Calculated properties

Calculations on As<sub>3</sub>GeNi<sub>4</sub> (P6<sub>3</sub>/mmc, hexagonal) with r²SCAN+rVV10 yield an enthalpy of formation of -0.31 eV/atom.
Calculations on CPdZr<sub>3</sub> (Cmcm, orthorhombic) with r2SCAN meta-GGA yield a Zr–C nearest-neighbor distance of 2.30 angstrom and a Zr–Pd nearest-neighbor distance of 2.80 angstrom.
With r2SCAN meta-GGA, we obtain for Ti5NbGa3 (P63/mcm) (remark: metallic, and in good metals electrons carry most of the heat) a B/G of 1.69, a speed of sound (longitudinal) of 6.18 km/s, a shear wave velocity of 3.55 km/s, a mean acoustic wave velocity of 3.95 km/s, a Debye temp. of 465 K and a minimum phonon thermal conductivity of 1.2 W/(m K).
With r2SCAN meta-GGA, we obtain for Ag<sub>6</sub>Al<sub>4</sub>Ba (P-6m2, hexagonal) a shear modulus of 27.5 GPa, a Young's modulus E of 73.5 GPa, a Poisson ratio (ν) of 0.34, a mass density of 6.84 g/cm³, a K of 75.4 GPa and an A<sub>U</sub> of 0.20.